Calculated properties

Crystal	Symmetry	Theory	Result
RhAu$_{2}$Zn$_{3}$	P4/mmm	DFT-PBEsol	conventional cell volume (6 atoms) 87.46 Å³
Pb$_{2}$HfTiO$_{6}$	P4/mmm	MACE-MPA-0 (machine-learned potential)	conventional cell volume 135.1 Å³; number of formula units Z 1
ZrRhPdSn	F$\bar{4}$3m	DFT (r2SCAN)	conventional cell volume 279.8 Å³; number of formula units Z 4
LaCsSeTe	R3m	DFT (r2SCAN)	conventional cell volume (hexagonal axes, 12 atoms) 480.2 Å³
Au$_{2}$ZrCl$_{6}$	P$\bar{3}$m1	DFT (r2SCAN)	conventional cell volume (Z = 1) 318.4 Å³
Ga4AlP4Sb	Cm	GFN1-xTB (tight binding)	conventional cell volume 467.9 Å³; number of formula units Z 2; volume per atom 23.39 Å³
Ir3As13	R-3	DFT (r2SCAN)	conventional cell volume (hexagonal axes) 970.6 Å³; number of atoms in the cell 48
Co$_{3}$S$_{4}$	Fd$\bar{3}$m	LAK	conventional cell volume (Z = 8) 907.2 Å³
Cs$_{2}$ReCl$_{6}$	Fm$\bar{3}$m	DFT-PBE	conventional cell volume 1198 Å³; number of atoms in the cell 36; volume per atom 33.28 Å³
LaTa2Al4	I4/mmm	DFT (r2SCAN)	conventional cell volume 270.1 Å³; number of atoms in the cell 14
MnGeO$_{4}$	Pmma	DFT (r2SCAN)	conventional cell volume 221.8 Å³; number of atoms in the cell 24
Nb$_{2}$V$_{3}$Ir	P6$_{3}$/mmc	DFT (r2SCAN)	conventional cell volume (Z = 2) 182.4 Å³
V$_{6}$W	R$\bar{3}$	DFT-PBEsol	conventional cell volume (hexagonal axes, 21 atoms) 282.5 Å³; volume per atom 13.45 Å³
BaSrTi$_{2}$O$_{6}$	R3m	DFT-PBE	conventional cell volume (hexagonal axes, 30 atoms) 388.0 Å³
LaCdPb	P6$_{3}$mc	OFR2	conventional cell volume (Z = 2) 167.2 Å³
Ti$_{20}$Si$_{5}$B$_{32}$	P$\bar{6}$2m	DFT (r2SCAN)	conventional cell volume 540.9 Å³; number of formula units Z 1; volume per atom 9.490 Å³